Computed values

[r2SCAN meta-GGA] monoclinic PtPd4Y (C2/m) (remark: metallic, and in good metals electrons carry most of the heat): bulk over shear modulus = 3.11, longitudinal sound speed = 4.36 km/s, transverse sound speed = 2.07 km/s, mean sound speed = 2.33 km/s, Debye temperature = 272 K, minimum lattice thermal conductivity = 0.73 W/(m K)
[r2SCAN meta-GGA] rhombohedral Bi2Ti3P6O24 (R3): bulk over shear modulus = 1.82, longitudinal sound speed = 5.04 km/s, transverse sound speed = 2.84 km/s, mean sound speed = 3.16 km/s, Debye temperature = 398 K, minimum lattice thermal conductivity = 1.1 W/(m K)
[r2SCAN meta-GGA] Y2V2Si2C (C2/m) (remark: metallic, and in good metals electrons carry most of the heat): bulk over shear modulus = 1.55, longitudinal sound speed = 6.82 km/s, transverse sound speed = 4.01 km/s, mean sound speed = 4.44 km/s, Debye temperature = 515 K, minimum lattice thermal conductivity = 1.2 W/(m K)
[r2SCAN meta-GGA] tetragonal AlNbHf2 (P4/mmm) (remark: metallic, and in good metals electrons carry most of the heat): bulk over shear modulus = 2.59, longitudinal sound speed = 4.24 km/s, transverse sound speed = 2.14 km/s, mean sound speed = 2.40 km/s, Debye temperature = 265 K, minimum lattice thermal conductivity = 0.65 W/(m K)
[r2SCAN meta-GGA] hexagonal Ga2Cu4Hf3 (P-62m) (remark: metallic, and in good metals electrons carry most of the heat): bulk over shear modulus = 2.30, longitudinal sound speed = 4.57 km/s, transverse sound speed = 2.40 km/s, mean sound speed = 2.68 km/s, Debye temperature = 320 K, minimum lattice thermal conductivity = 0.84 W/(m K)
[r2SCAN meta-GGA] LaNi3CuZn (P2/m) (remark: metallic, and in good metals electrons carry most of the heat): bulk over shear modulus = 2.38, longitudinal sound speed = 4.84 km/s, transverse sound speed = 2.51 km/s, mean sound speed = 2.81 km/s, Debye temperature = 341 K, minimum lattice thermal conductivity = 0.91 W/(m K)
[r2SCAN meta-GGA] HfMn4Zn (F-43m) (remark: metallic, and in good metals electrons carry most of the heat): bulk over shear modulus = 0.97, longitudinal sound speed = 4.19 km/s, transverse sound speed = 2.76 km/s, mean sound speed = 3.02 km/s, Debye temperature = 367 K, minimum lattice thermal conductivity = 0.90 W/(m K)
[r2SCAN meta-GGA] orthorhombic RhAsSe (Pca2_1): bulk over shear modulus = 1.55, longitudinal sound speed = 5.73 km/s, transverse sound speed = 3.37 km/s, mean sound speed = 3.74 km/s, Debye temperature = 427 K, minimum lattice thermal conductivity = 1.0 W/(m K)
[r2SCAN meta-GGA] tetragonal VYGe (P4/nmm) (remark: metallic, and in good metals electrons carry most of the heat): bulk over shear modulus = 1.67, longitudinal sound speed = 5.49 km/s, transverse sound speed = 3.17 km/s, mean sound speed = 3.52 km/s, Debye temperature = 390 K, minimum lattice thermal conductivity = 0.91 W/(m K)
[r2SCAN meta-GGA] orthorhombic Sc4O (Cmce) (remark: metallic, and in good metals electrons carry most of the heat): bulk over shear modulus = 1.93, longitudinal sound speed = 6.34 km/s, transverse sound speed = 3.51 km/s, mean sound speed = 3.91 km/s, Debye temperature = 434 K, minimum lattice thermal conductivity = 1.0 W/(m K)
[r2SCAN meta-GGA] Y2RhPtSi4 (Amm2) (remark: metallic, and in good metals electrons carry most of the heat): bulk over shear modulus = 2.57, longitudinal sound speed = 5.48 km/s, transverse sound speed = 2.77 km/s, mean sound speed = 3.11 km/s, Debye temperature = 354 K, minimum lattice thermal conductivity = 0.90 W/(m K)
[r2SCAN meta-GGA] monoclinic AuBiO2 (C2/m): bulk over shear modulus = 3.40, longitudinal sound speed = 2.86 km/s, transverse sound speed = 1.31 km/s, mean sound speed = 1.48 km/s, Debye temperature = 168 K, minimum lattice thermal conductivity = 0.44 W/(m K)
[r2SCAN+rVV10] defect chalcopyrite In2CdTe4: bulk over shear modulus = 1.93, longitudinal sound speed = 2.90 km/s, transverse sound speed = 1.61 km/s, mean sound speed = 1.79 km/s, Debye temperature = 163 K, minimum lattice thermal conductivity = 0.32 W/(m K)
[r2SCAN meta-GGA] orthorhombic Zn2Ag5Sr (Immm) (remark: metallic, and in good metals electrons carry most of the heat): bulk over shear modulus = 3.54, longitudinal sound speed = 3.46 km/s, transverse sound speed = 1.57 km/s, mean sound speed = 1.76 km/s, Debye temperature = 193 K, minimum lattice thermal conductivity = 0.50 W/(m K)
[r2SCAN+rVV10] C14H18O6 (P-1): bulk over shear modulus = 2.25, longitudinal sound speed = 4.58 km/s, transverse sound speed = 2.42 km/s, mean sound speed = 2.71 km/s, Debye temperature = 400 K, minimum lattice thermal conductivity = 1.3 W/(m K)
[r2SCAN meta-GGA] Mg10Ir19B16 (I-43m) (remark: metallic, and in good metals electrons carry most of the heat): bulk over shear modulus = 3.08, longitudinal sound speed = 5.17 km/s, transverse sound speed = 2.46 km/s, mean sound speed = 2.77 km/s, Debye temperature = 349 K, minimum lattice thermal conductivity = 1.0 W/(m K)